PBEsol predicts that ZrGeO4 (space group I41/a) (at 10 GPa) has a minimum optical phonon frequency ω_min at the Γ point (imaginary modes negative) of 162.5 cm⁻¹, an isotropically averaged linear thermal expansion coefficient (TEC) at 300 K of 3.189 ×10⁻⁶ K⁻¹, a mode-averaged Grüneisen parameter at T = 300 K of 0.870, a heat capacity Cp at 300 K of 105.72 J/(mol K) and an entropy at 298.15 K of 92.34 J/(mol K). PET-OMAD-S (machine-learned potential) predicts that cubic Ti₂C has a minimum optical phonon frequency ω_min at the Γ point (imaginary modes negative) of 231.3 cm⁻¹, an isotropically averaged linear thermal expansion coefficient (TEC) at 300 K of 1.749 ×10⁻⁶ K⁻¹, a mode-averaged Grüneisen parameter at T = 300 K of 0.307, a heat capacity Cp at 300 K of 55.62 J/(mol K) and an entropy at 298.15 K of 48.72 J/(mol K).